compound	symmetry	method	Bader volume averaged over Cs sites [Å^3]	Bader volume averaged over Mn sites [Å^3]	Bader volume averaged over P sites [Å^3]
tetragonal Mn$_2$CsP$_2$	#139	DFT-r2SCAN	36.1	13.2	29.6